First-principles data

WTiS3Se (No. 156) by PBE+D3(BJ) -> cell volume (6 atoms) 110.2 Å³